tetragonal SnSe₂ (stannic selenide) in I-42d, #122
functional: WC
remark: doubtful: it relaxed to a cell whose proportions differ from the given one's by over 8%
unit cell volume: 359.5 Å³
number of formula units Z: 4

tetragonal TaAgGa₂ in P4/mmm, #123
functional: r2SCAN
unit cell volume: 64.36 Å³
number of atoms in the cell: 4

orthorhombic La₂PdSn₆ in Amm2, #38
functional: r2SCAN
unit cell volume: 495.7 Å³
number of atoms in the cell: 18

trigonal RbAl(SeO₄)₂ in P-3m1, #164
functional: r2SCAN
unit cell volume: 191.3 Å³
number of atoms in the cell: 12

CaLa12Y3 in P4/mmm
functional: r2SCAN
cell volume (16 atoms): 613.1 Å³

trigonal SrZrSeO₆ in P312, #149
functional: r2SCAN
unit cell volume: 125.7 Å³
number of formula units Z: 1

In3Sn in Cm
functional: BLYP
conventional cell volume (8 atoms): 280.6 Å³

orthorhombic RbAuThTe₃ in Cmcm, #63
functional: r2SCAN+rVV10
cell volume: 824.4 Å³
number of atoms in the cell: 24

TbPtP in F-43m
functional: PBEsol
unit cell volume: 241.8 Å³
number of atoms in the cell: 12

orthorhombic AgCu₂PTe₄ in Fmm2, #42
functional: PET-OMat-S (machine-learned potential)
cell volume (32 atoms): 886.0 Å³

monoclinic GeBiSbTe₄ in P2/m, #10
functional: rev-vdW-DF2
unit cell volume (Z = 2): 446.0 Å³

rhombohedral InGaNSb in R3m, #160
functional: PBE
cell volume (hexagonal axes): 269.7 Å³
number of atoms in the cell: 12

tetragonal TaNbGeSi₃ in P4mm, #99
functional: HSEsol
cell volume: 87.79 Å³
number of formula units Z: 1

orthorhombic BaLaCuSe₃ in Pnma, #62
functional: r2SCAN
conventional cell volume (24 atoms): 675.8 Å³

A15 Ti₃Pd
functional: PBEsol
cell volume: 124.7 Å³
number of atoms in the cell: 8
volume per atom: 15.58 Å³

cubic MgNbRuAl in F-43m, #216
functional: r2SCAN
unit-cell volume: 247.7 Å³
number of atoms in the cell: 16